Formula, Space group, Method, Result
Co2NiZnN (cobalt nickel zinc nitride), P4/mmm, r2SCAN, plasma energy ħω_p 2.96 eV; rms Fermi velocity ⟨v_F²⟩^(1/2) 3.00 ×10⁵ m/s; λ × ρ0 19.8 ×10⁻¹⁶ Ω m²; minimum plasma frequency 2.92 eV; largest principal value of ωp 2.98 eV; ρλ product along the best axis 19.6 ×10⁻¹⁶ Ω m²
quadruple perovskite Cu3GdMn4O12, -, r2SCAN+U, plasma energy ħω_p 2.04 eV; rms Fermi velocity ⟨v_F²⟩^(1/2) 3.39 ×10⁵ m/s; λ × ρ0 42.3 ×10⁻¹⁶ Ω m²; transport spin polarisation 100 %
CuCoMnTe3 (copper cobalt manganese telluride), P21/m, r2SCAN+rVV10, plasma energy ħω_p 2.27 eV; rms Fermi velocity ⟨v_F²⟩^(1/2) 3.88 ×10⁵ m/s; λ × ρ0 40.8 ×10⁻¹⁶ Ω m²; minimum plasma frequency 0.85 eV; largest principal value of ωp 3.49 eV; ρλ product along the best axis 18.8 ×10⁻¹⁶ Ω m²
Sr-Pd-Au compound Sr8PdAu2, C2/m, r2SCAN, plasma energy ħω_p 2.07 eV; rms Fermi velocity ⟨v_F²⟩^(1/2) 3.28 ×10⁵ m/s; λ × ρ0 40.5 ×10⁻¹⁶ Ω m²; minimum plasma frequency 1.74 eV; largest principal value of ωp 2.39 eV; ρλ product along the best axis 31.7 ×10⁻¹⁶ Ω m²